Simulation summary

Crystal, Space group, Functional, Remark, O K-edge XANES first-peak cross section (BSE) [Mb]
CePa₂O₇, No. 166, the Bethe-Salpeter equation for an X-ray absorption spectrum (on r2SCAN's bands), at one of O's 4 sites, 0.66
NbNOF6, P42cm, the Bethe-Salpeter equation for an X-ray absorption spectrum (on r2SCAN's bands), -, 9.73